compound & symmetry & theory & result \\
\hline
Mg3NiPd2 & P4/mmm & r2SCAN meta-GGA & mean Mg Bader volume 5.5 Å3; mean Ni Bader volume 22.9 Å3; mean Pd Bader volume 25.5 Å3 \\
C15H13BrO4 & No. 2 & r²SCAN+rVV10 & mean C Bader volume 8.9 Å3; mean H Bader volume 6.2 Å3; mean O Bader volume 15.6 Å3; mean Br Bader volume 34.0 Å3 \\
Tl4PoSe5 & No. 87 & r²SCAN+rVV10 & mean Tl Bader volume 26.3 Å3; mean Po Bader volume 25.9 Å3; mean Se Bader volume 29.6 Å3 \\
BaSrAu2Ga2 & No. 164 & r2SCAN meta-GGA & mean Ba Bader volume 28.4 Å3; mean Sr Bader volume 19.3 Å3; mean Au Bader volume 33.0 Å3; mean Ga Bader volume 23.5 Å3 \\